Calculated properties

DFT-HSE06 run on Cd4Zn2S3Te3 (P1, #1) finished: computed widest gap near the Fermi level = 0.996 eV, computed gap between filled and empty levels = 0.996 eV
r²SCAN+rVV10 with HSE06 band edges run on Fm-3m Pb(111) on Fm-3m K2PtCl6(111) (remark: this method failed a lab check: a barrier's change between two metals on one substrate) finished: electron barrier = 0.458 eV, hole barrier = 2.47 eV
DFT-r2SCAN run on ZrFe4Be8 (I4/mmm) finished: density = 4.70 g/cm³, energy above competing phases = 230 meV/atom, cohesive energy = 4.22 eV/atom, states at Fermi level = 0.47 per eV per atom
r²SCAN with HSE06's shift run on amorphous As18Ge9Te73 (remark: a learned potential made the glass; this method failed a lab check: Tauc gap, between like materials) finished: computed Tauc gap = 0.671 eV
r²SCAN+rVV10 run on thallium protactinium plutonium sulfide (Tl3PaPu2S6) (C2/m, #12) finished: mean Bader charge (Tl) = 0.58 e, mean Bader charge (Pa) = 2.16 e, mean Bader charge (Pu) = 1.69 e, mean Bader charge (S) = -1.22 e
SG4 run on CuScSe2 (I-42d) finished: mean electron mass = 1.01 electron masses
DFT-r2SCAN run on 1T-vanadium(IV) selenide finished: barrier to sliding = 1.13 meV/Å², barrier to sliding, at the harder gap if there are two = 1.13 meV/Å²
DFT-HSE06 run on Ba2FeAg (R3m) finished: net moment = 0.00 μB per atom
HSE06+SOC run on MgTeO3 (magnesium tellurite) (Pnma, #62), hole carriers finished: Seebeck coefficient at 600 K (doping 1e+18 per cm³) = 765 μV/K, Seebeck coefficient at 600 K (doping 1e+19 per cm³) = 567 μV/K, Seebeck coefficient at 600 K (doping 1e+20 per cm³) = 369 μV/K, Seebeck coefficient at 600 K (doping 1e+21 per cm³) = 174 μV/K
DFT-r2SCAN run on Ag-Ga-Bi compound AgGa4Bi (C2/m, #12) finished: volume = 21.1 Å³ per atom
DFT-r2SCAN run on palladium bismuth antimonide (Pd3Bi2Sb2) (C2/m, #12) finished: mean Bader basin volume (Pd) = 19.4 Å³, mean Bader basin volume (Bi) = 26.6 Å³, mean Bader basin volume (Sb) = 24.7 Å³
DFT-r2SCAN run on TbIr2Ge2 (P4/nmm) finished: absorption of a small sphere in water (400 to 700 nm) = 18 μm²/μm³, absorption of a small sphere in water (700 to 1350 nm) = 5.7 μm²/μm³
DFT-HSE06 run on glassy Y2O3, point defect Nb_Y (remark: this method missed its lab check; a learned potential made the glass) finished: standard deviation over sites of the vertical level above valence band (charge +2 to +1) = 0.26 eV, standard deviation over sites of the vertical level above valence band (charge +1 to +2) = 0.24 eV, standard deviation over sites of the vertical level above valence band (charge 0 to +1) = 0.18 eV, standard deviation over sites of the vertical level above valence band (charge -1 to 0) = 0.19 eV
DFT-PBEsol run on magnesium palladium oxide (Mg2PdO4) (Cmmm, #65) finished: energy of formation = -1.83 eV per atom
DFT-r2SCAN run on indium iridium oxide (InIrO4) (I4_1md, #109) finished: interband ε2 (0.5 eV) = 12, interband ε2 (0.75 eV) = 13, interband ε2 (1 eV) = 10, interband ε2 (1.25 eV) = 13, interband ε2 (1.5 eV) = 7.1, interband ε2 (2 eV) = 3.4
DFT-HSE06 run on chalcopyrite CdGeAs2 (I-42d), -3% uniaxial strain along [110] finished: computed smallest direct gap = 0.574 eV, energy relative to the unstrained cell = 6.395 meV/atom, uniaxial stress, positive in tension = -2.702 GPa [measured: unstrained CdGeAs2 (I-42d): band gap 0.53 eV]
DFT-r2SCAN run on Dy4CoAl (F-43m) (remark: 4f moments left out; the magnetic order is undecided) finished: largest atomic moment = 0.23 μB, magnetisation = 0.01 T, size of the spin polarisation at Fermi level = 14 %, lead of parallel spins over the best other order = 1 meV per magnetic atom
rVV10 run on Nb-Mn-Ni compound NbMnNi2 (I4/mmm, #139), spins 120° spiral finished: net moment = 0.00 μB per atom
DD-RSH-CAM run on sodium neodymium scandium telluride (Na3NdSc2Te6) (C2/m, #12), point defect Zr_Nd (remark: 4f levels left out) finished: transition level above valence band (+1/0) = 1.19 eV, transition level below conduction band (+1/0) = 0.63 eV, transition level above valence band (0/-1) = 1.77 eV, transition level below conduction band (0/-1) = 0.05 eV
r²SCAN+rVV10 run on indium chromium telluride (InCrTe2) (R-3m, #166) finished: band centre from the Fermi level (filled shells, Te 5s) = -11.90 eV, electrons per atom (filled shells, Te 5p) = 4.5, band centre from the Fermi level (filled shells, Te 5p) = -3.53 eV
DFT-r2SCAN run on Ag2Cu(NO3)4(001) surface (P-1, #2), top layer O (out of NO), then O (out of NO), a half layer of O, N (out of NO), N, 2 O, Ag, Cu, Ag, 2 O, N, NO, 4 O, NO, O, NO and O and, on the other side, top layer O (out of NO), then a half layer of O, N (out of NO), O, N (out of NO) and O finished: mean surface energy = 0.22 J/m², filled surface states above valence top = 0.19 eV, mean tensile surface stress averaged over directions = 0.2 N/m
DFT (LDA) run on Ba2CN2Br2 (C2/m, #12) finished: computed band gap = 3.56 eV
r²SCAN+D4 run on LaSeO3F (P-1) finished: mean electron mass = 2.65 electron masses
DFT-r2SCAN run on Li2MgGeCl6 (R3, #146) finished: energy of formation = -1.70 eV per atom